Simulation summary

formula	symmetry	system	method	remark	result
tetragonal In2Cu2Au2NiCo	No. 115	1 + 1 superlattice	MACE-MPA-0 (machine-learned potential)	not the ground state; doubtful: it relaxed to a cell whose proportions differ from the given one's by over 8%	shear modulus (VRH average) 26.77 GPa; polycrystalline Young's modulus (Hill) 75.16 GPa; maximum zone-centre phonon frequency ω_max of the modelled cell 186.6 cm⁻¹; Hill-averaged Poisson ratio 0.404; aggregate compressional wave velocity VP 3.760 km/s; vt (polycrystal) 1.510 km/s
YSe	Fm-3m	on the lattice of YS	PET-OMat-S (machine-learned potential)	-	shear modulus (VRH average) 29.12 GPa; polycrystalline Young's modulus (Hill) 81.37 GPa; C11 322.3 GPa; C12 36.94 GPa; C44 0.52 GPa; Hill-averaged Poisson ratio 0.397